Calculated properties

At the r2SCAN+rVV10 level, a monoclinic MnCr<sub>2</sub>Se<sub>6</sub>(20-1) slab (space group C2/m) (outermost layer 3 Se, subsurface MnCr<sub>2</sub>) shows a cleavage energy E<sub>cl</sub> of 30.8 meV/Å^2 and an azimuthally averaged tensile surface stress of 0.7 N/m.